{"compound": "CsCoS2", "space_group": "Immm", "system": "-2.4% uniaxial strain along [001]", "method": "PBEsol+DMFT", "electronic heat capacity coefficient γ [mJ/(mol K²)]": 21.472}
{"compound": "RhLi7", "space_group": "Fm-3m", "method": "PBEsol+DMFT", "electronic heat capacity coefficient γ [mJ/(mol K²)]": 7.680}
{"compound": "Rh3Zn", "space_group": "Pmmm", "method": "PBEsol+DMFT", "electronic heat capacity coefficient γ [mJ/(mol K²)]": 12.960}
{"compound": "CoAg2Cu", "space_group": "P4/mmm", "system": "on the lattice of CoPt2Cu", "method": "PBEsol+DMFT", "electronic heat capacity coefficient γ [mJ/(mol K²)]": 103.32}
{"compound": "Ta3Ru", "space_group": "P4/mmm", "method": "PBEsol+DMFT", "electronic heat capacity coefficient γ [mJ/(mol K²)]": 3.880}
{"compound": "FeIr3", "space_group": "P4/mmm", "system": "+3.6% biaxial strain in the (110) plane, other dimensions held", "method": "PBEsol+DMFT", "electronic heat capacity coefficient γ [mJ/(mol K²)]": 21.280}
{"compound": "Nb2RhAl3(10-10)", "space_group": "P63/mmc", "system": "13.5 Å film", "method": "PBEsol+DMFT", "electronic heat capacity coefficient γ [mJ/(mol K²)]": 6.744}
{"compound": "titanium monofluoride (TiF)", "space_group": "R-3m", "system": "2D sheet, 1 layer", "method": "PBEsol+DMFT", "electronic heat capacity coefficient γ [mJ/(mol K²)]": 1.822}
{"compound": "Ni3Pb4", "space_group": "C2/m", "method": "PBEsol+DMFT", "electronic heat capacity coefficient γ [mJ/(mol K²)]": 11.382}
{"compound": "MoSnO2", "space_group": "P3m1", "method": "PBEsol+DMFT", "electronic heat capacity coefficient γ [mJ/(mol K²)]": 4.340}
{"compound": "Ta2NbGe2(100)", "space_group": "P4/mbm", "system": "3.4 Å film", "method": "PBEsol+DMFT", "electronic heat capacity coefficient γ [mJ/(mol K²)]": 16.890}
{"compound": "TaV3N3", "space_group": "C2/m", "method": "PBEsol+DMFT", "electronic heat capacity coefficient γ [mJ/(mol K²)]": 15.771}
{"compound": "Ni3Cu4", "space_group": "R3m", "method": "PBEsol+DMFT", "electronic heat capacity coefficient γ [mJ/(mol K²)]": 34.342}
{"compound": "Sc3CoPt2", "space_group": "P4/mmm", "system": "-1.5% biaxial strain in the (001) plane", "method": "PBEsol+DMFT", "electronic heat capacity coefficient γ [mJ/(mol K²)]": 12.378}
{"compound": "Mn3Al5", "space_group": "P4/mmm", "method": "PBEsol+DMFT", "electronic heat capacity coefficient γ [mJ/(mol K²)]": 81.92}
{"compound": "PrPd2In", "space_group": "Fm-3m", "method": "PBEsol+DMFT", "electronic heat capacity coefficient γ [mJ/(mol K²)]": 5.052}
{"compound": "Ti2Cd", "space_group": "C2/m", "method": "PBEsol+DMFT", "electronic heat capacity coefficient γ [mJ/(mol K²)]": 6.402}
{"compound": "Hf5ZrCo4", "space_group": "P4/mmm", "system": "(110) surface, 4.4 Å film", "method": "PBEsol+DMFT", "electronic heat capacity coefficient γ [mJ/(mol K²)]": 23.48}
{"compound": "Fe2HfSi2", "space_group": "Pbcm", "method": "PBEsol+DMFT", "electronic heat capacity coefficient γ [mJ/(mol K²)]": 16.590}
{"compound": "Heusler NbNi2Ga", "space_group": "Fm-3m", "experiment": "Sommerfeld coefficient = 6.48 mJ/(mol K²) (Heusler)", "method": "PBEsol+DMFT", "electronic heat capacity coefficient γ [mJ/(mol K²)]": 6.084}
{"compound": "HfPtNiGa", "space_group": "F-43m", "method": "PBEsol+DMFT", "electronic heat capacity coefficient γ [mJ/(mol K²)]": 6.760}
{"compound": "TiVPd2Si4", "space_group": "P4/mmm", "method": "PBEsol+DMFT", "electronic heat capacity coefficient γ [mJ/(mol K²)]": 16.040}
{"compound": "RuGaC", "space_group": "P21/m", "method": "PBEsol+DMFT", "electronic heat capacity coefficient γ [mJ/(mol K²)]": 3.327}
{"compound": "Ti2FeH2", "space_group": "I4/mmm", "method": "PBEsol+DMFT", "electronic heat capacity coefficient γ [mJ/(mol K²)]": 3.345}
{"compound": "Ru3Ir2Co2", "space_group": "R-3m", "method": "PBEsol+DMFT", "electronic heat capacity coefficient γ [mJ/(mol K²)]": 36.127}
{"compound": "VPd3", "space_group": "P63/mmc", "method": "PBEsol+DMFT", "electronic heat capacity coefficient γ [mJ/(mol K²)]": 30.448}
{"compound": "VSiO2", "space_group": "R-3m", "method": "PBEsol+DMFT", "electronic heat capacity coefficient γ [mJ/(mol K²)]": 11.872}
{"compound": "MoIr3", "space_group": "Pm-3m", "method": "PBEsol+DMFT", "electronic heat capacity coefficient γ [mJ/(mol K²)]": 8.024}
{"compound": "TiV3Mo8", "space_group": "P-4m2", "method": "PBEsol+DMFT", "electronic heat capacity coefficient γ [mJ/(mol K²)]": 62.39}
{"compound": "C11b molybdenum digermanide (MoGe2)", "method": "PBEsol+DMFT", "electronic heat capacity coefficient γ [mJ/(mol K²)]": 1.302}
{"compound": "Mn2Al", "space_group": "Fmmm", "method": "PBEsol+DMFT", "electronic heat capacity coefficient γ [mJ/(mol K²)]": 9.042}
{"compound": "NbAl6", "space_group": "C2/m", "system": "-0.8% uniaxial strain along [001]", "method": "PBEsol+DMFT", "electronic heat capacity coefficient γ [mJ/(mol K²)]": 8.183}